* KLiTe [P-6m2]: r²SCAN+rVV10 magnetic moment 0.00 μB per atom
* hexagonal plumbous chloride (PbCl2) [P63mc, #186]: r²SCAN+rVV10 magnetic moment 0.00 μB per atom
* orthorhombic V3IrB4 [Pmmm, #47]: r2SCAN magnetic moment 0.00 μB per atom
* orthorhombic magnesium metasilicate (MgSiO3) [Pnma, #62]: PBE magnetic moment 0.00 μB per atom
* tetragonal rubidium monouranate (Rb2UO4) [I4/mmm, #139]: r²SCAN+rVV10 magnetic moment 0.00 μB per atom
* 2H-tungsten sulfide selenide [P63mc, #186]: r²SCAN+D4 magnetic moment 0.00 μB per atom
* orthorhombic BaCu2O2 [Fmmm, #69]: HSE06 magnetic moment 0.00 μB per atom
* rhombohedral Mg5PbBi2 [R-3m, #166]: r2SCAN magnetic moment 0.00 μB per atom
* tetragonal Pa2Ru2Sn [P4/mbm, #127]: r2SCAN magnetic moment 0.00 μB per atom
* RaPd3Ga2 [P6/mmm]: r2SCAN magnetic moment 0.00 μB per atom
* hexagonal SnTaS2 [P63/mmc, #194]: r2SCAN magnetic moment 0.00 μB per atom
* orthorhombic Mn3FeGeSb [Pmm2, #25]: r2SCAN (remark: the magnetic order is undecided) magnetic moment 1.01 μB per atom
* K2MoO4 [Fd-3m]: HSE06 magnetic moment 0.00 μB per atom
* monoclinic AlICl6 [P21, #4]: r²SCAN+D4 magnetic moment 0.00 μB per atom
* tetragonal NaNiGe [P4/nmm, #129]: r²SCAN+rVV10 magnetic moment 0.00 μB per atom
* tetragonal Ni5Be4B [P4/mmm, #123]: r2SCAN magnetic moment 0.00 μB per atom
* defect chalcopyrite zinc gallium sulfide: r²SCANh magnetic moment 0.00 μB per atom
* Rb2LiVCl6 [R-3m]: r2SCAN magnetic moment 0.00 μB per atom
* cubic NaTl2RhF6 [Fm-3m, #225]: PBE magnetic moment 0.00 μB per atom
* cubic radium telluride (RaTe) [Fm-3m, #225]: r2SCAN magnetic moment 0.00 μB per atom
* monoclinic PaCu2Ge2 [C2/m, #12]: r2SCAN magnetic moment 0.00 μB per atom
* monoclinic PbGe5Te6 [Cm, #8]: r²SCAN+rVV10 magnetic moment 0.00 μB per atom
* triclinic Ta2Ru3RhB4 [P1, #1]: r2SCAN magnetic moment 0.07 μB per atom
* cubic thorium hexaboride (ThB6) [Pm-3m, #221]: r2SCAN magnetic moment 0.00 μB per atom
* orthorhombic Li2MgGeS4 [Pmn21, #31]: PBE magnetic moment 0.00 μB per atom
* trigonal TeSe2 [P-3m1, #164]: optB86b-vdW magnetic moment 0.00 μB per atom
* orthorhombic Lu7Ir2S2 [Imm2, #44]: PBE magnetic moment 0.00 μB per atom
* trigonal In3SeBr7 [P3m1, #156]: r²SCAN+rVV10 magnetic moment 0.00 μB per atom
* Sr2V3O8(OH) [P21/m]: r²SCAN+U magnetic moment 0.00 μB per atom
* cubic YPt2Cd [Fm-3m, #225]: r2SCAN magnetic moment 0.00 μB per atom
* TiF2 [P42/mnm]: r²SCAN+U (remark: the magnetic order is undecided) magnetic moment 0.67 μB per atom
* tetragonal IBr5Cl4 [I4, #79]: rev-vdW-DF2 magnetic moment 0.00 μB per atom